Computed values

BaCaAu [P21/c] by r2SCAN meta-GGA -> ρλ figure of merit along the worst transport axis 37.3 ×10⁻¹⁶ Ω m²
Sc2Nb2C3 [C2/m] by r2SCAN meta-GGA -> ρλ figure of merit along the worst transport axis 28.9 ×10⁻¹⁶ Ω m²
AgPdLa₂ [P2₁/m] by r2SCAN meta-GGA -> ρλ figure of merit along the worst transport axis 21.1 ×10⁻¹⁶ Ω m²
Ir₄TiY₂Si₃ [P-4m2] by r2SCAN meta-GGA -> ρλ figure of merit along the worst transport axis 44.8 ×10⁻¹⁶ Ω m²
InSc [P4/mmm] by r2SCAN meta-GGA -> ρλ figure of merit along the worst transport axis 19.6 ×10⁻¹⁶ Ω m²
Zn₁₁IrMg₁₇ [Cm] by r2SCAN meta-GGA -> ρλ figure of merit along the worst transport axis 21.2 ×10⁻¹⁶ Ω m²
MnSAt [Pmmn] by r2SCAN+rVV10 -> ρλ figure of merit along the worst transport axis 505 ×10⁻¹⁶ Ω m²
Pd₄Ti₂ZrAs₄ [Pm] by r2SCAN meta-GGA -> ρλ figure of merit along the worst transport axis 249 ×10⁻¹⁶ Ω m²
ZnNi₅Fe₄ [Pmmm] by r2SCAN meta-GGA -> ρλ figure of merit along the worst transport axis 16.5 ×10⁻¹⁶ Ω m², transport spin polarization 51 %
GaPtSr₂ [P2₁/m] by r2SCAN meta-GGA -> ρλ figure of merit along the worst transport axis 67.1 ×10⁻¹⁶ Ω m², transport spin polarization -20 %
ZnZr₂Si [P2₁/m] by r2SCAN meta-GGA -> ρλ figure of merit along the worst transport axis 38.4 ×10⁻¹⁶ Ω m²
Ir₂La₂Te [P6₃/mmc] by r2SCAN+rVV10 -> ρλ figure of merit along the worst transport axis 109 ×10⁻¹⁶ Ω m²